Formula	Space group	Functional	Energy above hull (E_hull) [meV atom⁻¹]	Energy of cohesion [eV atom⁻¹]	ρ [g/cm3]	Formation energy E_f calculated with spin–orbit coupling (SOC) [eV atom⁻¹]
Cs4HI2Br	P2/m	r2SCAN+rVV10	61	2.66	3.73	-1.423